DFT results

Formula  Space group  Theory  Result
Mn2CuSe2S2  F-43m  r²SCAN + SOC  orbital magnetic moment of manganese with spins along the a axis 0.008 μB; orbital magnetic moment of selenium with spins along the a axis 0.011 μB
CrBi2Tl3Se6  C2/m  r²SCAN + SOC  Bi orbital moment for magnetization along the b axis -0.004 μB; Cr orbital moment for magnetization along the b axis -0.023 μB